Simulation summary

NdRu₂Si₂ in I4/mmm; PBEsol; PBEsol temperature derivative of pressure at constant volume and 300 K 3.01 MPa/K; abs(mean αL) (PBEsol, 300 K) 6.9 ×10⁻⁶ K⁻¹